Compound; Symmetry; Case; Functional; Remark; Static dielectric constant; experimental value
indium orthovanadate; I41/amd, tetragonal; -; r²SCAN; -; 20; -
AsCdK4P; R3m, rhombohedral; -; PBEsol; doubtful; 9; -
orthorhombic perovskite yttrium indate; -; at 6 gigapascals; PBEsol; -; 40; YInO3 (hexagonal, P63cm) at ambient pressure: static permittivity 10 (298 K, impedance analysis)
rhombohedral barium metatitanate; -; uniaxially strained by +0.75% along [11-20]; r²SCAN; -; 45; unstrained BaTiO3 (trigonal, R3m): static permittivity 500 (173 to 203 K, approximate, below 1e8 Hz)
AsS2; P21; -; r2SCAN and r2SCAN+rVV10; -; 10; -
BaCa2O6Se; R-3, rhombohedral; biaxially strained by -2% in the (0001) plane; PBEsol; -; 13; -
BiCl6InRb2; R3, rhombohedral; -; PBEsol; -; 16; -
pyrochlore lutetium dititanate; -; -; r²SCAN; -; 285; -
CaY2SnO6; R3; -; r²SCAN; -; 13; -